C10H8CdCl2I2N2 (P21/c) by r2SCAN+rVV10 shifted to the HSE06 gap -> principal refractive index at 589 nm (28° from a) 1.74, index of refraction along b at a wavelength of 589 nm 1.95, 589 nm refractive index for polarization 26° off the c-axis 2.03
Cs2SnS4 (C2/m) by r2SCAN+SOC -> SOC-induced valence-band spin splitting 0.00 meV, spin-splitting parameter α of the valence band 0.00 eV Å, magnitude of the conduction-band spin splitting 0.00 meV, conduction-band spin-splitting coefficient α 0.00 eV Å
Cu2LaSi2 (I4/mmm), neutral Si vacancy, Si-rich by r²SCAN -> defect formation energy 2.38 eV
beta-cobalt oxide hydroxide, conduction electrons by HSE06+SOC -> thermoelectric power at 900 K and a carrier density of 1e+18 cm⁻³ -824 uV/K, thermoelectric power at 900 K and a carrier density of 1e+19 cm⁻³ -626 uV/K, thermoelectric power at 900 K and a carrier density of 1e+20 cm⁻³ -428 uV/K, thermoelectric power at 900 K and a carrier density of 1e+21 cm⁻³ -237 uV/K
RbS2Y (R-3m), (10-14) surface, outermost layer S, subsurface RbY, from the bulk band edges by HSE -> surface ionization potential (IP) 5.26 eV
GaHf on top of amorphous HfO2 by r²SCAN (remark: a learned potential made the glass) -> workfunction of the detached gate metal 3.711 eV, unrelaxed W_ad 2.463 J/m^2
K2O2 (Immm) by r²SCAN -> electron DOS mass m_de 1.3 mₑ, effective conduction band density of states (300 K) 3.6e+19 cm^-3, energy difference between the first and second conduction bands 2.05 eV, m_h* 5.4 mₑ, density-of-states mass m_d* for holes 6.9 mₑ, 300 K effective density of valence-band states N_V 4.5e+20 cm^-3
Ga2Pd9Sr (I41/amd) by r²SCAN -> ρ × λ (worst axis) 19.5 ×10⁻¹⁶ Ω m²
RbRh(SeO4)2 (R-3) by r²SCAN -> m_e* (∥ ab) 3.4 mₑ, m_e* along c 16 mₑ
Pt3Pu2Si4Tc (P-4m2) by r²SCAN -> Pu 6d partial density of states at the Fermi level per eV per Pu atom 0.41, Pu 5f partial density of states at the Fermi level per eV per Pu atom 1.12, Tc 4d partial density of states at the Fermi level per eV per Tc atom 0.56, Pt 5d partial density of states at the Fermi level per eV per Pt atom 0.12, Si 3p partial density of states at the Fermi level per eV per Si atom 0.18
As2HfSc (I41/amd) by r²SCAN -> ΔE_f -1.37 eV per atom
Ag3F6Rh (P21/c) by r2SCAN shifted to the HSE06 gap -> photon energy hν at the 1 per micron onset of direct absorption 3.89 eV, computed absorption onset energy minus bandgap 0.87 eV, photon energy hν at the 10 per micron onset of direct absorption 4.37 eV, linear absorption coefficient (direct transitions, 589 nm) 0.00 per μm, maximum theoretical PV efficiency for a 0.5-micrometer-thick absorber (direct absorption only) 0.5 %
tetragonal calcium tungsten oxide, (101) surface, outermost layer CaO, subsurface O, from the bulk band edges by HSE -> E_vac − E_CBM 1.47 eV
Nb3O24P6Sn (R3) by HSE -> computed minimum direct band gap 1.06 eV
Cu2CdSnTe4 (I-42m) by r2SCAN+rVV10 -> bulk modulus B_0 52 GPa
Au5IrMg6 (Cmmm) by r²SCAN -> elastic modulus c44 58.5 GPa, elastic modulus c55 61.3 GPa, elastic modulus c66 3.9 GPa